DFT results

At the r2SCAN with spin–orbit coupling level, hole carriers in tetragonal Al2GeS [#122] shows a Seebeck coefficient (1e+18 cm⁻³ doping, 600 K) of 756 μV/K, a Seebeck coefficient (1e+19 cm⁻³ doping, 600 K) of 558 μV/K, a Seebeck coefficient (1e+20 cm⁻³ doping, 600 K) of 363 μV/K and a Seebeck coefficient (1e+21 cm⁻³ doping, 600 K) of 189 μV/K.